Calculated properties

According to r2SCAN+D4, LiSb3O4Cl2 in Amm2 has a unit cell volume (20 atoms) of 325.3 Å³.
At the r²SCAN level, LiAl2PS2 in Pnnm, No. 58 shows a unit cell volume (Z = 4) of 486.2 Å³.
According to r²SCAN, Pd8Sn2S in Immm, No. 71 has a unit cell volume (Z = 2) of 353.5 Å³ and a volume per atom of 16.07 Å³.
According to HSE, Al4Cr10O21 in R3 has a unit cell volume (hexagonal axes, 210 atoms) of 1951 Å³ and a volume per atom of 9.290 Å³.
At the rVV10 level, ScB2N3 in R32, No. 155 shows a unit cell volume (hexagonal axes) of 398.0 Å³ and a number of atoms in the cell of 36.
According to r²SCAN, CaRhSi in P4/nmm, No. 129 has a unit cell volume (6 atoms) of 117.2 Å³.
According to vdW-DF-cx, LiAsN2 in I-42d has a unit cell volume (Z = 4) of 180.5 Å³.
At the r²SCAN level, Y3Rh9Sn3B2 in P-62m, No. 189 shows a unit cell volume of 269.4 Å³ and a number of formula units Z of 1.
At the r2SCAN+U level, BiV2O6 in P-1, No. 2 shows a unit cell volume of 224.5 Å³ and a number of atoms in the cell of 18.
According to SevenNet-l3i5+D3(BJ) (machine-learned potential), Cs2NaAuO in P4/mmm, No. 123 has a unit cell volume of 157.6 Å³ and a number of formula units Z of 1.
At the MACE-MPA-0 (machine-learned potential) level, Ba3GeS4O in R3m, No. 160 shows a unit cell volume (hexagonal axes, 27 atoms) of 793.3 Å³.
At the r²SCAN level, Ba2SrIn2P4 in C2/m, No. 12 shows a unit cell volume of 510.8 Å³ and a number of formula units Z of 2.
At the GGA-PBEsol level, CaPd2Sn in C2/m, No. 12 shows a unit cell volume of 164.0 Å³ and a number of formula units Z of 2.
At the LDA level, CuGaF2Cl2 in P4mm, No. 99 shows a unit cell volume of 104.4 Å³, a number of formula units Z of 1 and a volume per atom of 17.40 Å³.
According to r²SCAN, LiSn4Se8 in F-43m has a unit cell volume of 1365 Å³ and a number of atoms in the cell of 52.
According to PBE+SOC, ZnO in F-43m has a unit cell volume (8 atoms) of 99.51 Å³.
According to r²SCAN, potassium metaniobate in R-3, No. 148 has a unit cell volume (hexagonal axes, 30 atoms) of 456.0 Å³.
At the r²SCAN level, Sr2HfPtO6 in C2/m shows a unit cell volume of 259.1 Å³, a number of formula units Z of 2 and a volume per atom of 12.95 Å³.
At the optB88-vdW level, WMo3Te8 in P-6m2, No. 187 shows a unit cell volume of 327.1 Å³ and a number of formula units Z of 1.
According to r²SCAN, LiSr2Al(CN2)4 in C2/c, No. 15 has a unit cell volume (64 atoms) of 907.5 Å³.
According to AM05, WC-type niobium(III) nitride in P-6m2, No. 187 has a unit cell volume (2 atoms) of 21.18 Å³ and a volume per atom of 10.59 Å³.
At the r²SCAN level, MgTi4Zn5 in P4/mmm shows a unit cell volume (10 atoms) of 156.5 Å³ and a volume per atom of 15.65 Å³.
At the r2SCAN+rVV10 level, LiCu4Mg9BeAl5Te20 in I-4, No. 82 shows a unit cell volume of 2376 Å³ and a number of formula units Z of 2.
At the HSE06+D3 level, diantimony tritelluride in P-3m1, No. 164 shows a unit cell volume of 165.4 Å³, a number of atoms in the cell of 5 and a volume per atom of 33.08 Å³.